With PBEsol, we obtain for CdSSeZn in Pmm2 (remark: doubtful) a one-third of the trace of the high-frequency dielectric tensor of 7.025, an average lattice thermal conductivity at room temperature of 9.297 W/(m·K), a mean κ_lat of the monoisotopic crystal at room temperature of 9.541 W/(m·K) and an isotropically averaged refractive index n(λ → ∞) of 2.651.

Calculations on H4KLiNa2 in Cmcm with r2SCAN yield an energy above the hull (EAH) of 18 meV/atom, an atomisation energy per atom of 2.06 eV per atom and a crystallographic density D_x of 1.35 g/cm3.

Calculations on CuOPY in P4/nmm with r2SCAN yield an electric field gradient (EFG) V_zz at yttrium nuclei of 6.90 ×10²¹ V/m², a quadrupole asymmetry parameter for yttrium of 0.00, an electric field gradient (EFG) V_zz at copper nuclei of 0.93 ×10²¹ V/m², a quadrupole asymmetry parameter for copper of 0.00, a Cu quadrupolar coupling magnitude of 4.93 MHz and a maximum copper nuclear quadrupole resonance (NQR) frequency of 2.46 MHz.

Calculations on AsCuTe2 in Pnma with r²SCAN+rVV10 yield a C11 of 79.1 GPa, a C12 of 17.7 GPa, a C13 of 18.1 GPa, a C22 of 86.8 GPa, a C23 of 31.6 GPa and a C33 of 57.0 GPa.

Calculations on Ta6WMo5 in Immm with r2SCAN yield a C44 of 61.7 GPa, a C55 of 109 GPa and a C66 of 61.8 GPa.

Calculations on CsHO in Cmc21 (+3% biaxial strain in the (001) plane, other dimensions held) with PBEsol (remark: without LO-TO splitting) yield a highest Γ-point phonon frequency of 3376 1/cm.

With r2SCAN, we obtain for AlCo2Tm2 in Immm a crystallographic density D_x of 9.00 g/cm3, an E_hull (compound itself excluded from the hull) of 5 meV/atom and an electronic DOS g(E_F) of 0.72 per eV per atom.

Calculations on Cr2Pd5Pt5 in C2/m with r2SCAN yield a Cr spin moment magnitude (with SOC) of 3.09 μB.

Calculations on MoCoGa in I4mm with r2SCAN yield a density of states at the Fermi energy of 0.45 per eV per atom.

Calculations on Zn on S's site in AgZnPS4 in Pna21 (site 4a at 0.11 0.75 0.33, in the growth that favours it most) with r²SCAN with HSE06 band edges yield a ΔH_f (E_F = E_VBM + E_g/2) of 3.25 eV.

Calculations on Ni5PZr in P4/mmm with r2SCAN (remark: metallic, and in good metals electrons carry most of the heat) yield a Pugh ratio (K/G) of 3.03, a longitudinal speed of sound of 5.87 km/s, a shear-wave speed c_s of 2.81 km/s, a mean sound velocity v_m of 3.16 km/s, a Debye temperature of 406 K and a minimum phonon thermal conductivity of 1.2 W/(m·K).

With HISS, we obtain for Al3As2InN2 in P3m1 a density of states within about 0.2 eV of the Fermi energy of 0.021 states/eV per atom.

With r²SCAN+rVV10, we obtain for AsIn2P in I-42d an energy above the hull (EAH) of 2 meV/atom, an atomisation energy per atom of 3.33 eV per atom and a crystallographic density D_x of 5.21 g/cm3.

With r2SCAN, we obtain for Ni5Sn5TaTi4 in R3m a titanium 3d density of states at the Fermi energy per eV per titanium atom of 0.45, a tantalum 5d density of states at the Fermi energy per eV per tantalum atom of 0.71, a nickel 3d density of states at the Fermi energy per eV per nickel atom of 0.25, a tin 5s density of states at the Fermi energy per eV per tin atom of 0.003 and a tin 5p density of states at the Fermi energy per eV per tin atom of 0.10.

Calculations on Ga2Sc13 in P-1 with r2SCAN yield a scandium 3d density of states at the Fermi energy per eV per scandium atom of 0.96, a gallium 4s density of states at the Fermi energy per eV per gallium atom of 0.021 and a gallium 4p density of states at the Fermi energy per eV per gallium atom of 0.27.

Calculations on ScRu2Ga in P4/mmm with r2SCAN yield a V/N of 14.7 A^3/atom.

With r²SCAN+rVV10, we obtain for SiGe (110) [F-43m] grown on CuCl (110) [F-43m] a separation work of 1.10 J/m2, a distance between the closest film and substrate atoms of 2.27 Å and an interfacial dipole of 0.49 eV.

With r2SCAN, we obtain for kosnarite (KO12P3Zr2) (T = 300 K) a frequency ω at which the normalized cumulative κ_L reaches 50% of 100 1/cm.

With r²SCAN shifted to the HSE06 gap, we obtain for Na2O3Te in P2_1/c a RI at 589 nm (40° from the c axis) of 1.81, a n(589 nm) at 38° from the a axis of 1.95 and a n (E ∥ b, λ = 589 nm) of 1.96.

Calculations on Cu5Au6Sb in P2/m with r2SCAN yield an electric field gradient (EFG) V_zz at antimony nuclei of -6.04 ×10²¹ V/m², a quadrupole asymmetry parameter for antimony of 0.73, a Sb quadrupolar coupling magnitude of 79.3 MHz and a maximum antimony nuclear quadrupole resonance (NQR) frequency of 21.9 MHz.

Calculations on GaScY in P-62m with r2SCAN yield an electric field gradient (EFG) V_zz at yttrium nuclei of 2.73 ×10²¹ V/m², a quadrupole asymmetry parameter for yttrium of 0.63, an electric field gradient (EFG) V_zz at scandium nuclei of -1.64 ×10²¹ V/m², a quadrupole asymmetry parameter for scandium of 0.96, a Sc quadrupolar coupling magnitude of 8.71 MHz and a maximum scandium nuclear quadrupole resonance (NQR) frequency of 1.68 MHz.

With CCSD(T) embedded in RPA+, we obtain for diffusion of interstitial Zr in β-N4Si3 (charge state +2, unpaired electrons: 2) (remark: The program warned of embedding_open_shell_cut; this method missed its lab check) a migration barrier along [0 0 1] of 0.75 eV.

Calculations on CrNa3S8V3 in R3m with HSE06 yield a calculated lowest direct bandgap of 0.94 eV.

With r2SCAN, we obtain for LiMo6S8 in R-3 a Li–S nearest-neighbor distance of 2.41 Å and a Mo–S nearest-neighbor distance of 2.42 Å.